compound  symmetry  case  theory  isotropic Eliashberg T_c [K]
TcNbSi  P-62m, No. 189  -  isotropic Eliashberg theory in PBEsol  13.4
Ti4AlN5  I4/mmm, No. 139  spin-orbit: if heavy  isotropic Eliashberg theory in r2SCAN  16.0
LaRhGa4Ge2  P4/mmm  -  isotropic Eliashberg theory in r2SCAN  2.5